Task: estimate the DFT (r2SCAN) result for Ba3CaIrO6 [R-3c, rhombohedral].
Answer: relative change in cell parameter a (%) for a relative volume change of 1% 0.36 and percentage lattice strain Δc/c at 1% volume dilatation 0.29

Q: What does DFT (r2SCAN) give for YbHg3 [P63/mmc, hexagonal]?
A: The relative change in cell parameter a (%) for a relative volume change of 1% is 0.37 and the percentage lattice strain Δc/c at 1% volume dilatation is 0.27.

Task: estimate the r2SCAN+rVV10 result for InSbTe2 [R3m].
Answer: relative change in cell parameter a (%) for a relative volume change of 1% 0.28 and percentage lattice strain Δc/c at 1% volume dilatation 0.43

Q: What does DFT (r2SCAN) give for LaRu2As2 [I4/mmm]?
A: The relative change in cell parameter a (%) for a relative volume change of 1% is 0.11 and the percentage lattice strain Δc/c at 1% volume dilatation is 0.79.

Task: estimate the DFT (r2SCAN) result for C40 HfSn2.
Answer: relative change in cell parameter a (%) for a relative volume change of 1% 0.37 and percentage lattice strain Δc/c at 1% volume dilatation 0.27

Task: estimate the DFT (r2SCAN) result for Pt5TlSi [P4/mmm, tetragonal].
Answer: relative change in cell parameter a (%) for a relative volume change of 1% 0.29 and percentage lattice strain Δc/c at 1% volume dilatation 0.42

Task: estimate the DFT (r2SCAN) result for CuFe2InSe4 [I-42m, tetragonal].
Answer: relative change in cell parameter a (%) for a relative volume change of 1% 0.35 and percentage lattice strain Δc/c at 1% volume dilatation 0.30

Q: What does DFT (r2SCAN) give for ZrPdGe [Pnma]?
A: The relative change in cell parameter a (%) for a relative volume change of 1% is 0.39, the percent change in lattice parameter b per 1% change in volume is 0.32 and the percentage lattice strain Δc/c at 1% volume dilatation is 0.29.

Q: What does DFT (r2SCAN) give for NZP-type SrZr4(PO4)6?
A: The relative change in cell parameter a (%) for a relative volume change of 1% is 0.49 and the percentage lattice strain Δc/c at 1% volume dilatation is 0.02.

Task: estimate the DFT (r2SCAN) result for CuMg2GaS4 [I-42m].
Answer: relative change in cell parameter a (%) for a relative volume change of 1% 0.36 and percentage lattice strain Δc/c at 1% volume dilatation 0.29

Task: estimate the DFT (r2SCAN) result for Mg6Sn2Si [Immm, orthorhombic].
Answer: relative change in cell parameter a (%) for a relative volume change of 1% 0.34, percent change in lattice parameter b per 1% change in volume 0.32 and percentage lattice strain Δc/c at 1% volume dilatation 0.33

Q: What does DFT (r2SCAN) give for SrNiSi3 [I4mm, tetragonal]?
A: The relative change in cell parameter a (%) for a relative volume change of 1% is 0.35 and the percentage lattice strain Δc/c at 1% volume dilatation is 0.29.